When the 193Ir Mössbauer spectrum of Ba3Rh2IrO9 in R-3m is calculated with r²SCAN, the isomer shift at Ir nuclei with respect to a metallic Ir absorber is -0.40 mm/s.